Compound; Space group; Method; Ratio of bulk to shear moduli (K/G); vl [km s⁻¹]; Transverse speed of sound [km s⁻¹]; Debye velocity [km s⁻¹]; Debye temperature TD [K]; Glass limit of κ_lat [W m-1 K-1]
YbCsI3; Pnma, no. 62; r²SCAN+rVV10; 2.19; 2.41; 1.28; 1.43; 121; 0.22